{"compound": "P1 Pb1 Sr1", "space_group": "P4/nmm, no. 129", "system": "under 4.5 GPa pressure", "method": "PET-MAD-S 1.6 (machine-learned potential)", "remark": "without LO-TO splitting", "highest phonon wavenumber at q = 0 (without LO–TO splitting) [1/cm]": 347}
{"compound": "Ba1 Cr1 O6 Sr1 Ta1", "space_group": "F-43m, no. 216", "system": "under 4 GPa pressure", "method": "GGA-PBEsol", "remark": "not the ground state; without LO-TO splitting", "highest phonon wavenumber at q = 0 (without LO–TO splitting) [1/cm]": 834}